We ran r²SCAN+rVV10 on Rb$_2$TeS (Pnma, orthorhombic) and found that its energy spacing of the two uppermost valence bands is 0.15 eV.
When the (001) surface of ZnWO4 (P21/c) (ending in O over O and ZnW, from the bulk band edges) is calculated with DFT-HSE06, the surface IP is 8.2 eV.
When the (112) surface of Ta$_2$Ge (tantalum germanide) (I4/mcm, tetragonal) is calculated with DFT-r2SCAN, the surface energy per unit area is 2.0 J m-2.
We ran r²SCAN+rVV10 on W$_2$O$_3$I$_4$ (C2/m, monoclinic) and found that its density is 6.61 g cm⁻³, its energy relative to competing phases is 9 meV per atom, its cohesive energy E$_c$ is 4.59 eV per atom and its density of states at the Fermi energy is 0.27 per eV per atom.
When U2Fe3Si5 (Ibam) is calculated with DFT-r2SCAN, the second-order elastic constant C$_{44}$ is 104 GPa, the second-order elastic constant C$_{55}$ is 91.7 GPa and the second-order elastic constant C$_{66}$ is 109 GPa.
We ran DFT-r2SCAN on Cs8Mg3Cd(SeO4)8·24H2O (P-1) and found that its calculated band gap is 4.8 eV.
When BaPa2S6 (P-31m) is calculated with r²SCAN+rVV10, the distance to the convex hull is 18 meV per atom, the cohesive energy E$_c$ is 5.77 eV per atom, the density is 4.86 g cm⁻³ and the E$_{form}$ (SOC) is -1.964 eV per atom.
When the Ga$_{Si}$–Au$_{Si}$ complex in diamond cubic Si is calculated with DFT-HSE06, the magnetic moment (q = +1) is 1 μB, the magnetic moment (q = -1) is 1 μB and the magnetic moment (q = -2) is 0 μB.
We ran r²SCAN+rVV10 on BaCuAs (barium copper arsenide) (P-6m2, hexagonal) and found that its ratio of bulk to shear moduli (K/G) is 1.53, its speed of sound (longitudinal) is 4.25 km/s, its shear wave velocity is 2.51 km/s, its average elastic wave velocity v$_m$ is 2.79 km/s, its Θ$_D$ is 285 K and its minimum lattice thermal conductivity is 0.61 W m-1 K-1.
We ran LAK on the Cr-Al compound CrAl (Pm-3m, cubic) (remark: not the ground state) and found that its average DOS within approximately ±0.2 eV of the Fermi level is 0.288 states/eV per atom, its Fermi-surface average of v$_F$ is 4.719 10⁵ m/s, its spin polarisation in the vicinity of the Fermi level is -62.11 % and its maximum spin magnetic moment on a single atom is 2.938 μB.
When YPt$_2$Si$_2$ (yttrium platinum silicide) (Fmmm, orthorhombic) is calculated with DFT-r2SCAN, the color coordinate L* is 77, the a* (CIELAB colour) is -1, the CIE b* is 4 and the CIE 1976 a,b chroma is 4.
When CaCoAgGe (P4/nmm) is calculated with DFT-r2SCAN, the Ca 3d PDOS at E$_F$ (states/eV/Ca atom) is 0.44, the Co 3d PDOS at E$_F$ (states/eV/Co atom) is 0.60, the Ag 4d PDOS at E$_F$ (states/eV/Ag atom) is 0.034, the Ge 4s PDOS at E$_F$ (states/eV/Ge atom) is 0.033 and the Ge 4p PDOS at E$_F$ (states/eV/Ge atom) is 0.33.